Computed values

HfTiMnRu (space group F4̄3m, cubic); r2SCAN meta-GGA; electron occupation of the 4d subshell per ruthenium atom 7.4; occupied Ru 4d band centre relative to EF -2.79 eV
TiW (space group Fd-3m); r2SCAN meta-GGA; electron occupation of the 3d subshell per titanium atom 2.9; occupied Ti 3d band centre relative to EF -1.53 eV; electron occupation of the 5d subshell per tungsten atom 5.1; occupied W 5d band centre relative to EF -2.13 eV
Sr₄Al₃Si (space group Pmm2, orthorhombic); r2SCAN meta-GGA; electron occupation of the 3p subshell per aluminum atom 2.9; occupied Al 3p band centre relative to EF -1.43 eV; electron occupation of the 3p subshell per silicon atom 3.7; occupied Si 3p band centre relative to EF -1.82 eV
LiDyS₂ (space group R3̄m, rhombohedral); r2SCAN meta-GGA; electron occupation of the 5d subshell per dysprosium atom 1.8; electron occupation of the 3p subshell per sulfur atom 4.9; DOS-weighted average of E − E_VBM over occupied S 3p states -1.79 eV